Simulation summary

At the r²SCAN+U level, beta′-lithium nickel phosphate shows a minimum P–O interatomic distance of 1.52 Å, a minimum Li–O interatomic distance of 1.92 Å and a minimum Ni–O interatomic distance of 2.02 Å.
According to r²SCAN, CuLa3Ni8 (R3m) has an absorption cross section per particle volume (C_abs/V) for a small sphere immersed in water, 400 to 700 nm of 13 μm²/μm³ and an absorption cross section per particle volume (C_abs/V) for a small sphere immersed in water, 700 to 1350 nm of 3.9 μm²/μm³.
According to r²SCAN, Sc2TeN (P4/mmm) has a stiffness matrix element C13 of 34.11 GPa, a stiffness matrix element C33 of 231.6 GPa, a stiffness matrix element C44 of 42.77 GPa, a polycrystalline Poisson's ratio ν (Hill average) of 0.234, a polycrystalline longitudinal sound velocity of 6.036 km s⁻¹ and a polycrystalline shear wave velocity of 3.555 km s⁻¹.
According to r²SCAN, MoTi3Zn2 (Cmmm) has a ΔEf of -0.23 eV/atom.
According to r²SCAN+rVV10, C9H3Co2FO6 (C2/c) has a C44 of 55.4 GPa, a C55 of 16.9 GPa, a C66 of 12.1 GPa, a C15 of 2.0 GPa, a C25 of 12.9 GPa and a C35 of 13.2 GPa.
According to r²SCAN, Mg2N3V (Cmc2_1) has a centroid of the Mg-projected phonon DOS of 312 cm^-1, a centroid of the V-projected phonon DOS of 380 cm^-1 and a centroid of the N-projected phonon DOS of 539 cm^-1.
According to r²SCAN, the (010) face of S5Sc5Si (C2/m) (outermost layer S5Sc5Si, subsurface S5Sc5Si) has a directionally averaged tensile surface stress of 1.3 N/m.
At the r²SCAN level, Ag6CaSr5 (Immm) shows a wavelength at the reflectance minimum of 660 nm and a reflectivity at the dip of 37 %.
At the SCAN+rVV10 level, AlLa2LuO6 (I4/m) shows a median optical excitation energy of 8.879 eV.
At the r²SCAN+rVV10 level, Br5ClCu6 (P3m1) shows a minimum Cu–Cl interatomic distance of 2.31 Å and a minimum Cu–Br interatomic distance of 2.46 Å.
According to r²SCAN+rVV10, the BAs(110)/GaAs(110) interface has a work per unit area to separate the interface into two free surfaces of 1.18 J/m2, a closest atomic contact across the interface of 2.05 Å and a potential step due to the interface dipole of 0.608 eV.
In the lab, Zn2SiO4 (Imma) shows a refractive index of 1.75 (beta (modified spinel), at 589 nm, least principal value). At the GGA-PBEsol level, Zn2SiO4-V (Imma) shows a lowest zone-center optical phonon frequency (negative if imaginary) of 81.68 cm^-1, an average high-frequency dielectric constant of 3.985 and a polarization-averaged long-wavelength refractive index of 1.996.
At the HSE level, the (110) face of BNa2O5U (Cmcm) (outermost layer O, subsurface U, from the bulk band edges) shows a surface electron affinity of 1.58 eV.
At the r²SCAN+rVV10 with HSE06 band edges level, a F_Se center in ordered Mg0.4Cd0.6Se (I-4m2) (site 4f at 0 0.5 0.65) (remark: further charges may be stable) shows a (1+/1-) CTL above the VBM of 1.85 eV and a (1+/1-) CTL below the CBM of 0.40 eV.
At the r²SCAN level, Ga5HfZn2 (C2/m) shows a bare plasma frequency ωpl of 5.80 eV, a root-mean-square Fermi velocity of 8.32 ×10⁵ m/s, an interconnect figure of merit ρλ of 13.7 ×10⁻¹⁶ Ω m², a ħω_p,min of 4.40 eV, a maximum plasma frequency of 6.65 eV and a ρλ product along the best axis of 10.6 ×10⁻¹⁶ Ω m².
According to MACE-MPA-0 (machine-learned potential), Hg2S6SnZn3 (P1) has a ΔEf of -0.45 eV/atom.
At the r²SCAN+rVV10 level, Cl6Cs3Ru (C2/m) shows a hole eff. mass (b direction) of 6.4 m_e, an effective hole mass along a direction 3° from the a axis of 9.4 m_e and an effective mass of holes at 3° to the ab-plane normal of 45 m_e.
According to r²SCAN with HSE06 band edges, Li on Mg's site in Mg2V2O7 (P-1) (site 2i at 0.01 0.29 0.08, in the growth that favours it most) (remark: further charges may be stable) has a formation energy with the Fermi level at midgap of 1.08 eV.
At the r²SCAN+rVV10 level, Ba2CaIn2P4 (C2/m) shows a C44 of 20.2 GPa, a C55 of 24.0 GPa, a C66 of 32.8 GPa, a C15 of -2.0 GPa, a C25 of -1.0 GPa and a C35 of 4.3 GPa.
At the HSE06, on the structure from r²SCAN level, F6Ge2Zn (P-3) shows a HSE06 electronic dielectric constant of 2.41.
At the r²SCAN level, AlCa2Ga2Pd5 (P4/mbm) shows an Al NQCC (absolute value) of 0.788 MHz and a highest Al NQR frequency of 0.236 MHz.
According to r²SCAN, GeMg2N4Si (I-4) has a separation between the STH level and the top of the valence band of 0.83 eV and a hole self-trapping energy of 0.22 eV.
According to MACE-MPA-0 (machine-learned potential), BiNbZr2 (P4/mmm) has a stiffness matrix element C44 of 43.05 GPa, a polycrystalline Poisson's ratio ν (Hill average) of 0.298, a polycrystalline longitudinal sound velocity of 3.844 km s⁻¹, a polycrystalline shear wave velocity of 2.061 km s⁻¹ and a Debye temperature from elastic wave velocities of 243.7 K.
According to r²SCAN shifted to the HSE06 gap, Cd2Li2O6Te (C2/m) has a zero-frequency electronic refractive index of 1.84, a high-frequency dielectric constant ε∞ of 3.37, an optical constant n at 589 nm of 1.87, a long-wavelength refractive-index anisotropy of 0.083, a birefringence (λ = 589 nm) of 0.089 and a reciprocal dispersive power of 35.